r²SCAN+rVV10 run on melt-quenched amorphous Ga₀.₂₈Te₀.₆₆Se₀.₀₆ (remark: a learned potential made the glass; this method failed its lab check; its conductivities tend to be low) finished: AF thermal conductivity at 100 K = 0.124 W m-1 K-1, AF thermal conductivity at 150 K = 0.129 W m-1 K-1, AF thermal conductivity at 200 K = 0.130 W m-1 K-1, AF thermal conductivity at 250 K = 0.131 W m-1 K-1, AF thermal conductivity at 400 K = 0.132 W m-1 K-1, AF thermal conductivity at 500 K = 0.133 W m-1 K-1
r²SCAN+rVV10 run on melt-quenched amorphous In₀.₀₅Se₀.₉₅ (remark: a learned potential made the glass; this method failed its lab check; its conductivities tend to be low) finished: AF thermal conductivity at 600 K = 0.133 W m-1 K-1
r²SCAN+rVV10 run on melt-quenched amorphous Ge–S (40 at.% Ge and 60 at.% S) (remark: a learned potential made the glass; this method failed its lab check; its conductivities tend to be low) finished: AF thermal conductivity at 100 K = 0.192 W m-1 K-1, AF thermal conductivity at 150 K = 0.216 W m-1 K-1, AF thermal conductivity at 200 K = 0.230 W m-1 K-1, AF thermal conductivity at 250 K = 0.237 W m-1 K-1, AF thermal conductivity at 400 K = 0.247 W m-1 K-1, AF thermal conductivity at 500 K = 0.250 W m-1 K-1
r²SCAN+rVV10 run on melt-quenched amorphous HfSiOxNy (Hf:Si = 95:5, O:N = 50:50) (remark: a learned potential made the glass; this method failed its lab check; its conductivities tend to be low) finished: AF thermal conductivity at 100 K = 0.413 W m-1 K-1, AF thermal conductivity at 150 K = 0.562 W m-1 K-1, AF thermal conductivity at 200 K = 0.681 W m-1 K-1, AF thermal conductivity at 250 K = 0.770 W m-1 K-1, AF thermal conductivity at 400 K = 0.918 W m-1 K-1, AF thermal conductivity at 500 K = 0.965 W m-1 K-1
r²SCAN+rVV10 run on melt-quenched amorphous Si₀.₇₂Li₀.₂₈O₁.₅₈ (remark: a learned potential made the glass; this method failed its lab check; its conductivities tend to be low) finished: AF thermal conductivity at 100 K = 0.455 W m-1 K-1, AF thermal conductivity at 150 K = 0.645 W m-1 K-1, AF thermal conductivity at 200 K = 0.780 W m-1 K-1, AF thermal conductivity at 250 K = 0.878 W m-1 K-1, AF thermal conductivity at 400 K = 1.05 W m-1 K-1, AF thermal conductivity at 500 K = 1.11 W m-1 K-1
r²SCAN+rVV10 run on melt-quenched amorphous Ag₀.₁₅Te₀.₂₅Se₀.₆ (remark: a learned potential made the glass; this method failed its lab check; its conductivities tend to be low) finished: AF thermal conductivity at 100 K = 0.152 W m-1 K-1, AF thermal conductivity at 150 K = 0.158 W m-1 K-1, AF thermal conductivity at 200 K = 0.160 W m-1 K-1, AF thermal conductivity at 250 K = 0.162 W m-1 K-1, AF thermal conductivity at 400 K = 0.163 W m-1 K-1, AF thermal conductivity at 500 K = 0.163 W m-1 K-1
r²SCAN+rVV10 run on melt-quenched amorphous Si₀.₅₈Al₀.₃₃B₀.₀₉O₁.₇₉ (remark: a learned potential made the glass; this method failed its lab check; its conductivities tend to be low) finished: AF thermal conductivity at 600 K = 1.13 W m-1 K-1
r²SCAN+rVV10 run on melt-quenched amorphous Si₀.₇₄P₀.₂₆O₂.₁₃ (remark: a learned potential made the glass; the cells have voids; this method failed its lab check; its conductivities tend to be low) finished: AF thermal conductivity at 600 K = 1.00 W m-1 K-1
r²SCAN+rVV10 run on melt-quenched amorphous Ti₀.₅₆Zr₀.₄₄O₂ (remark: a learned potential made the glass; this method failed its lab check; its conductivities tend to be low) finished: AF thermal conductivity at 600 K = 1.36 W m-1 K-1
r²SCAN+rVV10 run on melt-quenched amorphous Ta₀.₇₄Al₀.₁₆Zr₀.₁O₂.₂₉ (remark: a learned potential made the glass; this method failed its lab check; its conductivities tend to be low) finished: AF thermal conductivity at 100 K = 0.357 W m-1 K-1, AF thermal conductivity at 150 K = 0.484 W m-1 K-1, AF thermal conductivity at 200 K = 0.576 W m-1 K-1, AF thermal conductivity at 250 K = 0.644 W m-1 K-1, AF thermal conductivity at 400 K = 0.763 W m-1 K-1, AF thermal conductivity at 500 K = 0.803 W m-1 K-1
r²SCAN+rVV10 run on melt-quenched amorphous Sb–Se (40 at.% Sb and 60 at.% Se) (remark: a learned potential made the glass; this method failed its lab check; its conductivities tend to be low) finished: AF thermal conductivity at 600 K = 0.183 W m-1 K-1
r²SCAN+rVV10 run on melt-quenched amorphous Si–C–N (49 at.% Si, 40 at.% C and 11 at.% N, density 2.800 g/cm³) (remark: a learned potential made the glass; this method failed its lab check; its conductivities tend to be low) finished: AF thermal conductivity at 100 K = 0.552 W m-1 K-1, AF thermal conductivity at 150 K = 0.887 W m-1 K-1, AF thermal conductivity at 200 K = 1.13 W m-1 K-1, AF thermal conductivity at 250 K = 1.30 W m-1 K-1, AF thermal conductivity at 400 K = 1.56 W m-1 K-1, AF thermal conductivity at 500 K = 1.65 W m-1 K-1
r²SCAN+rVV10 run on amorphous Zn53Sn39Ga8 oxide (remark: a learned potential made the glass; this method failed its lab check; its conductivities tend to be low) finished: AF thermal conductivity at 600 K = 0.940 W m-1 K-1
r²SCAN+rVV10 run on melt-quenched amorphous Sb–Te–S (40 at.% Sb, 10 at.% Te and 50 at.% S) (remark: a learned potential made the glass; this method failed its lab check; its conductivities tend to be low) finished: AF thermal conductivity at 100 K = 0.162 W m-1 K-1, AF thermal conductivity at 150 K = 0.181 W m-1 K-1, AF thermal conductivity at 200 K = 0.191 W m-1 K-1, AF thermal conductivity at 250 K = 0.196 W m-1 K-1, AF thermal conductivity at 400 K = 0.203 W m-1 K-1, AF thermal conductivity at 500 K = 0.204 W m-1 K-1
r²SCAN+rVV10 run on melt-quenched amorphous SiLaAlOxNy (Si:La:Al = 58:25:17, O:N = 55:45) (remark: a learned potential made the glass; this method failed its lab check; its conductivities tend to be low) finished: AF thermal conductivity at 100 K = 0.356 W m-1 K-1, AF thermal conductivity at 150 K = 0.526 W m-1 K-1, AF thermal conductivity at 200 K = 0.653 W m-1 K-1, AF thermal conductivity at 250 K = 0.746 W m-1 K-1, AF thermal conductivity at 400 K = 0.908 W m-1 K-1, AF thermal conductivity at 500 K = 0.964 W m-1 K-1
r²SCAN+rVV10 run on melt-quenched amorphous Hf₀.₅₉Zr₀.₄₁Ox (remark: a learned potential made the glass; this method failed its lab check; its conductivities tend to be low) finished: AF thermal conductivity at 100 K = 0.425 W m-1 K-1, AF thermal conductivity at 150 K = 0.600 W m-1 K-1, AF thermal conductivity at 200 K = 0.733 W m-1 K-1, AF thermal conductivity at 250 K = 0.828 W m-1 K-1, AF thermal conductivity at 400 K = 0.981 W m-1 K-1, AF thermal conductivity at 500 K = 1.03 W m-1 K-1
r²SCAN+rVV10 run on amorphous Pb50Ba35Bi15 oxide (remark: a learned potential made the glass; this method failed its lab check; its conductivities tend to be low) finished: AF thermal conductivity at 100 K = 0.211 W m-1 K-1, AF thermal conductivity at 150 K = 0.258 W m-1 K-1, AF thermal conductivity at 200 K = 0.291 W m-1 K-1, AF thermal conductivity at 250 K = 0.312 W m-1 K-1, AF thermal conductivity at 400 K = 0.343 W m-1 K-1, AF thermal conductivity at 500 K = 0.351 W m-1 K-1
r²SCAN+rVV10 run on melt-quenched amorphous Sn₀.₅₁Al₀.₃Ga₀.₁₉O₁.₇₅₅ (remark: a learned potential made the glass; this method failed its lab check; its conductivities tend to be low) finished: AF thermal conductivity at 100 K = 0.429 W m-1 K-1, AF thermal conductivity at 150 K = 0.599 W m-1 K-1, AF thermal conductivity at 200 K = 0.723 W m-1 K-1, AF thermal conductivity at 250 K = 0.813 W m-1 K-1, AF thermal conductivity at 400 K = 0.958 W m-1 K-1, AF thermal conductivity at 500 K = 1.00 W m-1 K-1
r²SCAN+rVV10 run on melt-quenched amorphous Zr₀.₇Pb₀.₃O₁.₇ (remark: a learned potential made the glass; this method failed its lab check; its conductivities tend to be low) finished: AF thermal conductivity at 600 K = 0.822 W m-1 K-1
r²SCAN+rVV10 run on melt-quenched amorphous Si₀.₆₅Sr₀.₃₅O₁.₆₅ (remark: a learned potential made the glass; this method failed its lab check; its conductivities tend to be low) finished: AF thermal conductivity at 600 K = 0.742 W m-1 K-1
r²SCAN+rVV10 run on melt-quenched amorphous Ta₀.₆Nb₀.₃₃Zr₀.₀₇O₂.₄₆₅ (remark: a learned potential made the glass; this method failed its lab check; its conductivities tend to be low) finished: AF thermal conductivity at 600 K = 0.799 W m-1 K-1
r²SCAN+rVV10 run on melt-quenched amorphous In₀.₄₄Ga₀.₂₈Zn₀.₂₈O₁.₃₆ (remark: a learned potential made the glass; this method failed its lab check; its conductivities tend to be low) finished: AF thermal conductivity at 100 K = 0.456 W m-1 K-1, AF thermal conductivity at 150 K = 0.594 W m-1 K-1, AF thermal conductivity at 200 K = 0.686 W m-1 K-1, AF thermal conductivity at 250 K = 0.749 W m-1 K-1, AF thermal conductivity at 400 K = 0.845 W m-1 K-1, AF thermal conductivity at 500 K = 0.873 W m-1 K-1
r²SCAN+rVV10 run on amorphous Pb40Bi35Ga25 oxide (remark: a learned potential made the glass; this method failed its lab check; its conductivities tend to be low) finished: AF thermal conductivity at 100 K = 0.239 W m-1 K-1, AF thermal conductivity at 150 K = 0.300 W m-1 K-1, AF thermal conductivity at 200 K = 0.342 W m-1 K-1, AF thermal conductivity at 250 K = 0.371 W m-1 K-1, AF thermal conductivity at 400 K = 0.414 W m-1 K-1, AF thermal conductivity at 500 K = 0.427 W m-1 K-1
r²SCAN+rVV10 run on melt-quenched amorphous Zr₀.₄₈Ta₀.₂₅Si₀.₁₆Y₀.₁₁O₂.₀₇ (remark: a learned potential made the glass; this method failed its lab check; its conductivities tend to be low) finished: AF thermal conductivity at 600 K = 0.968 W m-1 K-1